First-principles data

* SrMgInSn2 (I-4m2): r²SCAN L* 79, CIE 1976 a* coordinate -1, colour coordinate b* -4, metric chroma C*ab 4
* HgCd2 (P63/mmc), (10-10) surface: r²SCAN+rVV10 WF 4.2 eV
* hexagonal Ni2TiSi (P63/mmc): r²SCAN ε1 at 633 nm 17, ε2 at 633 nm 18
* monoclinic K2AuAlCl6 (C2): r²SCAN+rVV10 average QTAIM charge of K 0.87 e, average QTAIM charge of Au 0.26 e, average QTAIM charge of Al 2.46 e, average QTAIM charge of Cl -0.74 e
* tetragonal EuAg2InS4 (I-42m): r²SCAN net magnetization 0.8 μ_B/atom
* tetragonal TiV2Co9 (P4/mmm): r²SCAN + spin-orbit coupling spin magnetization μ₀M 0.57 T
* triclinic C8H16N2O3 (P-1): r²SCAN+rVV10 second-order elastic constant C45 -2.2 GPa, second-order elastic constant C46 -0.4 GPa, second-order elastic constant C56 -0.5 GPa
* ilmenite magnesium titanate: r²SCAN, of the electrons alone, at long wavelengths optical anisotropy Δn 0.272, refr. index 2.094 [measured: refractive index = 2.19 (geikielite (hexagonal), mean index)]
* orthorhombic CuMgVO4 (Cmcm): r²SCAN frequency of the strongest IR mode 820 cm^-1, band strength A of the most intense IR absorption 1370 km/mol, IR intensity summed over all modes 4696 km/mol, maximum polar-mode LO frequency ωLO 903 cm^-1
* hexagonal Y3CuSnS7 (P63): r²SCAN Kurtz–Perry effective second-harmonic generation coefficient dKP 4.11 pm/V, largest nonlinear optical coefficient d with fundamental and second harmonic polarised in the same direction 5.23 pm/V, Miller coefficient 0.018 pm/V
* CsCl-type TiRu: r²SCAN (remark: metallic, and in good metals electrons carry most of the heat) electron thermal conductivity ke at room temperature (WF law) 140 W/(m K), Pugh ratio (K/G) 1.95, speed of longitudinal sound waves 6.73 km s⁻¹, shear sound velocity 3.72 km s⁻¹, mean sound velocity vm 4.14 km s⁻¹, Debye characteristic temperature 507 K, amorphous limit of the lattice thermal conductivity 1.3 W/(m K)
* monoclinic Fr2HgI2Cl2 (P21/m): r²SCAN+rVV10 average QTAIM charge of Fr 0.86 e, average QTAIM charge of Hg 0.57 e, average QTAIM charge of I -0.44 e, average QTAIM charge of Cl -0.70 e
* La8Bi5Te (I-4): r²SCAN max. atomic moment 0.23 Bohr magnetons, saturation magnetisation μ_0M_s 0.10 T, abs(P(EF)) 36 %, energy of the lowest non-ferromagnetic order relative to the ferromagnetic state 6 meV per magnetic atom
* orthorhombic Mg2CdS3 (Fdd2), vacant Mg site, site 8a at 0 0 0, in the growth that favours it most: r²SCAN with HSE06 band edges (remark: further charges may be stable) formation energy with the Fermi level at midgap 2.20 eV
* rhombohedral Ba3MoO6 (R-3): r²SCAN mean on-site interatomic force constant (IFC) for Ba 108 N/m, mean on-site interatomic force constant (IFC) for Mo 474 N/m, mean on-site interatomic force constant (IFC) for O 150 N/m
* trigonal GaAl5 (P-3m1): r²SCAN average QTAIM charge of Ga -0.52 e, average QTAIM charge of Al 0.10 e
* PdTl2F6 (Fm-3m), -2.25% uniaxial strain along [110]: HSE computed energy band gap 3.0 eV
* monoclinic Ca3Mg7Pd4 (C2/m): r²SCAN density of states at the Fermi level 0.43 per eV per atom
* tetragonal FePd2Au (P4/mmm): r²SCAN + spin-orbit coupling anisotropy constant K 0.76 MJ/m³, magnetocrystalline energy 0.29 meV per magnetic atom
* triclinic Cu2V6O15(2-10) surface (P-1), Cu-terminated, with V6O15 beneath: r²SCAN isotropic surface stress f (tensile positive) 1.5 N/m
* hexagonal NiPdGe (P-62m): r²SCAN interband contribution to ε2 at 3 eV 13, interband contribution to ε2 at 5 eV 8.3
* Mg6IrBi2 (Immm): r²SCAN+rVV10 ε1 at 633 nm 7.7, ε2 at 633 nm 6.2
* tetragonal RbNaLi2S2 (P4mm): PET-OMat-S (machine-learned potential) bulk modulus K 23 GPa
* orthorhombic Ca3Ir (Cmcm): r²SCAN+rVV10 cell volume per atom 29 Å3/atom
* triclinic C11H18CdO10(100) surface (P-1), terminated by O (out of H2O), with H (out of CH2), H (out of HO), CO2 (out of CHO2), H (out of CHO2), O (out of HO), CH (out of CH2), 2 H (out of H2O) and 2 C beneath, from the bulk band edges: HSE CBM depth below vacuum 1.6 eV
* orthorhombic Gd2Co2Hg (Cmmm): r²SCAN density of states at the Fermi level with spin-orbit coupling 0.67 per eV per atom
* tetragonal NiPd12Zn3 (P4/mmm): r²SCAN + spin-orbit coupling spin magnetization μ₀M 0.11 T
* tetragonal Rh2WO6 (P42/mnm), negative charge carriers (e⁻): r²SCAN + spin-orbit coupling (remark: The undoped crystal's own electrons and holes change the coefficient by 10 μV/K or more up to 10¹⁹ per cm³ at 300 K, up to 10²⁰ at 600 K and up to 10²⁰ at 900 K, and the second set's often at heavier doping and lower temperature too. Those values hang on the gap, and on giving electrons and holes the same relaxation time. r2SCAN usually makes a gap too narrow. HSE06 gives these bands a gap of 1.21 eV) Seebeck coefficient at 600 K and a carrier concentration of 1e+18 cm⁻³ -40 μV K⁻¹, Seebeck coefficient at 600 K and a carrier concentration of 1e+19 cm⁻³ -44 μV K⁻¹, Seebeck coefficient at 600 K and a carrier concentration of 1e+20 cm⁻³ -81 μV K⁻¹, Seebeck coefficient at 600 K and a carrier concentration of 1e+21 cm⁻³ -98 μV K⁻¹
* tetragonal ScPt2Ag (I4/mmm), Ag-site Cd, 1 in 8: r²SCAN substitution energy -0.4 eV
* monoclinic Y4TiO4Se4 (C2/m), vacant O site, site 4i at 0.32 0 0.59: DD-RSH-CAM (remark: further charges may be stable; By its imaginary polar vibration the perfect crystal would distort at 0 K, and these numbers are for the undistorted form) trap level Et − Ev (+/2+) 1.01 eV, trap depth Ec − Et (+/2+) 0.55 eV
* cubic TaVFe4 (F-43m): r²SCAN abs(m_spin) on Ta (SOC) 0.56 Bohr magnetons, abs(m_spin) on V (SOC) 1.95 Bohr magnetons, abs(m_spin) on Fe (SOC) 2.23 Bohr magnetons, net μ_spin (SOC) 5.63 μB per formula unit
* Mg4Pd15Sb (P4/mmm): r²SCAN average volume of magnesium atoms by Bader partitioning 5.4 Å³, average volume of palladium atoms by Bader partitioning 18.0 Å³, average volume of antimony atoms by Bader partitioning 16.6 Å³